PdIn6Sb2 [P-62m, hexagonal] by r2SCAN+rVV10 -> per-atom electron population of the occupied Sb(5s) states 1.6, mean energy of the filled antimony 5s states measured from the Fermi level -9.11 eV, per-atom electron population of the occupied Sb(5p) states 3.3, mean energy of the filled antimony 5p states measured from the Fermi level -3.18 eV